Computed values

| crystal | symmetry | system | functional | remark | result |
|---|---|---|---|---|---|
| film of PbS(100) (Fm-3m) on Al5C3N(0001) (P63/mmc) | - | - | r2SCAN+rVV10 | - | work of separation 0.63 J/m²; shortest distance across 2.57 Å; interface dipole -0.27 eV |
| D022 Al3V | - | - | DFT (r2SCAN) | - | mean linear thermal expansion at 300 K 9.3 ppm/K; mean linear thermal expansion from 300 to 1000 K 10.5 ppm/K; fully quasi harmonic thermal expansion at 300 K 9.6 ppm/K; electrons part of thermal expansion 0.1 ppm/K; mean Gruneisen parameter at 300 K 1.47; thermal pressure at 300 K 3.6 MPa/K |
| CrCuP2S6 | P21/c | - | r2SCAN+rVV10 | - | vibrational free energy (50 K) 51 meV/atom; vibrational free energy (100 K) 48 meV/atom; vibrational free energy (200 K) 36 meV/atom; vibrational free energy (298 K) 14 meV/atom; vibrational free energy (600 K) -91 meV/atom; vibrational free energy (1000 K) -288 meV/atom |
| Ba2BiPd2 | C2/c | - | r2SCAN+rVV10 | - | unscreened plasma energy of free electrons 2.05 eV; least unscreened plasma energy over polarisations 1.33 eV; lowest plasmon 9.40 eV; sunlight absorbed by an opaque piece 55 %; daylight through a 10 nm film 37 %; width of hyperbolic range 0.00 eV |
| RhZr | Pnma | - | DFT (r2SCAN) | - | formation energy -0.87 eV per atom |
| AlPd6W | P4/mmm | - | DFT (r2SCAN) | - | electrons per atom (filled shells, W 5d) 4.7; band centre from the Fermi level (filled shells, W 5d) -3.58 eV; electrons per atom (filled shells, Pd 4d) 9.2; band centre from the Fermi level (filled shells, Pd 4d) -3.67 eV; electrons per atom (filled shells, Al 3p) 2.0; band centre from the Fermi level (filled shells, Al 3p) -4.23 eV |
| Cu4GaSc5 | P4/mmm | - | DFT (r2SCAN) | - | wavelength (dip in reflectance) 460 nm; reflectance (dip in reflectance) 35 % |
| O2TeV | C2/m | - | r2SCAN+U+rVV10 | - | field gradient Vzz (V) 2.52 ×10²¹ V/m²; field gradient's asymmetry (V) 0.19; quadrupole coupling size (V) 3.17 MHz; highest NQR line (V) 0.677 MHz; field gradient Vzz (O) 1.85 ×10²¹ V/m²; field gradient's asymmetry (O) 0.44 |
| RbCeHg2I8 | P-1 | - | r2SCAN+U | - | electrons per atom (filled shells, Rb 4p) 6.0; band centre from the valence band top (filled shells, Rb 4p) -10.38 eV; electrons per atom (filled shells, Ce 5d) 1.7; electrons per atom (filled shells, Ce 4f) 1.2; band centre from the valence band top (filled shells, Ce 4f) -0.06 eV; electrons per atom (filled shells, Hg 5d) 10 |
| InSc2Zn | Pmmm | - | DFT (r2SCAN) | - | density of states within about 0.2 eV of the Fermi level 0.657 states/eV per atom; mean Fermi velocity 3.186 10⁵ m/s; Drude plasma energy (mean over directions) 3.312 eV; resistivity times mean free path, ρλ (mean over directions) 17.35 10⁻¹⁶ Ω m² |
| EuHgSn | P63mc | - | DFT (r2SCAN) | - | site moments (Eu) 6.88 μB; site moments (Sn) -0.03 μB |
| (001)-oriented Ge2Li2Pr surface | I4/mmm | - | RPBE | - | adsorption energy of whole N2 in RPBE -0.34 eV |
| Ba4O12Ti3Zr | R-3m | - | DFT (r2SCAN) | has imaginary modes | most imaginary phonon frequency -21 cm-1; highest phonon frequency 833 cm-1 |
| HfTiNbN3 | I4mm | at 1.5 GPa | DFT (r2SCAN) | - | change in volume -0.537 % |
| gamma-SeO2 | Pmc21 | - | r2SCAN + SOC | - | valence spin splitting 5 meV; conduction spin splitting 9 meV |
| Ca2Cu7Ga | P-4m2 | - | DFT (r2SCAN) | - | field gradient Vzz (Ca) 1.28 ×10²¹ V/m²; field gradient's asymmetry (Ca) 0.08; quadrupole coupling size (Ca) 1.26 MHz; highest NQR line (Ca) 0.270 MHz; field gradient Vzz (Ga) -1.96 ×10²¹ V/m²; field gradient's asymmetry (Ga) 0.00 |